Simulation summary

Calculations on Ti2MnCoRh2Ga2 in P-4m2 with r2SCAN yield a V_zz at the Ga nucleus of -0.86 ×10²¹ V/m², an asymmetry parameter of the electric field gradient at Ga of 0.08, a magnitude of e²qQ/h at the Ga site of 3.57 MHz and a highest nuclear quadrupole resonance frequency of gallium of 1.79 MHz. Calculations on Cu2CoI4 in Fmm2 (+0.75% biaxial strain in the (001) plane) with r2SCAN yield an onset energy of strong light absorption (abs. coeff. 10/μm) of 1.291 eV, a reflectance at 589 nm of 15.19 %, a real refractive index (589 nm) of 2.094, an imaginary refractive index (589 nm) of 0.551, a real refractive index (193 nm) of 2.543 and an imaginary refractive index (193 nm) of 1.095. Calculations on Zn3(AsO4)2 in P21/c with r2SCAN yield a specific heat capacity at constant volume c_V (T = 298 K) of 0.510 J/g·K. With r2SCAN, we obtain for Zr3IrZn2 in P-3m1 an average interband contribution to Im(ε) in the 800–2500 nm range of 42. Calculations on AuGaTe3 in P-1 with r2SCAN+rVV10 yield a formation energy per atom of -0.1 eV per atom. With r2SCAN, we obtain for Mg2Si2As3P in C2 a fixed-lattice el-ph contribution to dE_g/dT at 300 K of -0.31 meV/K, a zero-point vibrational correction to the bandgap without lattice expansion of -69 meV and a phonon-induced band gap shift at 300 K (fixed lattice, including zero-point motion) of -128 meV. With r2SCAN, we obtain for Sr2PdZn4Ga3 in P-4m2 an ω_p of 4.87 eV, an rms band velocity at the Fermi level of 7.21 ×10⁵ m/s, a figure of merit ρ_0λ of 15.4 ×10⁻¹⁶ Ω m², a minimum unscreened plasma frequency of 3.48 eV, a maximum Drude plasma frequency of 5.43 eV and a ρλ product along the best axis of 12.3 ×10⁻¹⁶ Ω m². With r2SCAN, we obtain for Hf4InN in P2/m a shear modulus of elasticity of 64.5 GPa, a modulus of elasticity of 167 GPa, a Poisson's ratio of 0.30, a density of 12.4 g cm⁻³, a B of 137 GPa and a universal anisotropy index (5G_V/G_R + K_V/K_R − 6) of 0.83. Calculations on Hf5ZnSb3 in P63/mcm with r2SCAN yield a maximum zone-center phonon frequency without the nonanalytic correction of 214 cm^-1. Calculations on C10H16Cu3N10Zn in P-1 with r2SCAN+rVV10 yield a second-order elastic constant C45 of 0.1 GPa, a second-order elastic constant C46 of 0.5 GPa and a second-order elastic constant C56 of 1.8 GPa. Calculations on Ti2Ni2IrCuAl2 in P-4m2 with r2SCAN yield a V_zz at the Ti nucleus of 2.17 ×10²¹ V/m², an asymmetry parameter of the electric field gradient at Ti of 0.93, a magnitude of e²qQ/h at the Ti site of 13.0 MHz, a highest nuclear quadrupole resonance frequency of titanium of 2.52 MHz, a V_zz at the Cu nucleus of -0.16 ×10²¹ V/m² and an asymmetry parameter of the electric field gradient at Cu of 0.09. Calculations on La5Mo4O16 in P1 with r2SCAN+U yield a bulk modulus B of 139 GPa. Calculations on Zr5Li in P4/mmm with PBEsol yield a softest optical mode frequency at q = 0 (negative if unstable) of 56.90 cm^-1. Calculations on α-AgSbS2 in C2/c with r2SCAN yield an effective electron mass in the b direction of 0.49 m_e, an electron effective mass along c of 0.56 m_e and a conduction-band effective mass along the bc-plane normal of 2.6 m_e. With r2SCAN with HSE06 band edges, we obtain for Eu incorporated on the Bi sublattice in Sr2Bi2O2S3 in C2/m a number of unpaired spins in charge state 0 of 6, a number of unpaired spins in charge state -1 of 7 and a number of unpaired spins in charge state -2 of 8. With r2SCAN, we obtain for Pd3PtIn2 in Cmmm a V_zz at the In nucleus of -2.70 ×10²¹ V/m², an asymmetry parameter of the electric field gradient at In of 0.42, a magnitude of e²qQ/h at the In site of 50.3 MHz and a highest nuclear quadrupole resonance frequency of indium of 8.26 MHz. Calculations on the (110) surface of Sc2Zr3C4 in C2/m (12.5 Å film) with HSE06 yield a calculated E_g of 0.0 eV. With r2SCAN, we obtain for BaRuGe2 in P21/m a maximum ρλ over the transport axes of 33.3 ×10⁻¹⁶ Ω m². Calculations on Cs2LiNbTe4 in Fddd with r2SCAN+rVV10 yield an E_hull of 25 meV per atom, a cohesive energy of 3.47 eV per atom, a density of 4.48 g cm⁻³ and a spin-orbit-corrected formation energy per atom of -0.968 eV per atom. Calculations on tetragonal HfF4 with r2SCAN yield a second-order elastic constant C11 of 266 GPa, a second-order elastic constant C12 of 46.8 GPa, a second-order elastic constant C13 of 18.0 GPa, a second-order elastic constant C33 of 329 GPa, a second-order elastic constant C44 of 27.7 GPa and a second-order elastic constant C66 of 76.2 GPa. Calculations on BaCaMgSb2 in Cmc21 with r2SCAN+SOC (remark: The undoped crystal's own electrons and holes change the coefficient by 10 μV/K or more up to 10¹⁸ per cm³ at 600 K and up to 10¹⁹ at 900 K, and the second set's often at heavier doping and lower temperature too. Those values hang on the gap, and on giving electrons and holes the same relaxation time. r2SCAN usually makes a gap too narrow. HSE06 gives these bands a gap of 0.63 eV) yield an undoped Seebeck coefficient at 900 K of -64 μV/K. Calculations on Cs2MoAs2O9 in P-1 with r2SCAN yield a V_zz at the Mo nucleus of 8.60 ×10²¹ V/m², an asymmetry parameter of the electric field gradient at Mo of 0.90, a magnitude of e²qQ/h at the Mo site of 4.58 MHz and a highest nuclear quadrupole resonance frequency of molybdenum of 1.23 MHz. Calculations on Co2NiAl in P4/mmm (-3% uniaxial strain along [110], other dimensions held) with r2SCAN yield a net magnetic moment μ of 0.8 Bohr magnetons per atom. With HSE06, we obtain for Ti incorporated on the Hf site in a-HfSiO4 (mean over sites) (remark: this method missed its lab check; a learned potential made the glass) a vertical defect level above E_v, charge state +1 to 0 of 2.57 eV, an unrelaxed charge transition level, energy below E_CBM, +1 → 0 in the +1 geometry of 3.39 eV, a vertical defect level above E_v, charge state 0 to -1 of 5.16 eV, an unrelaxed charge transition level, energy below E_CBM, 0 → -1 in the 0 geometry of 0.77 eV, a vertical defect level above E_v, charge state -1 to 0 of 2.43 eV and an unrelaxed charge transition level, energy below E_CBM, -1 → 0 in the -1 geometry of 3.51 eV.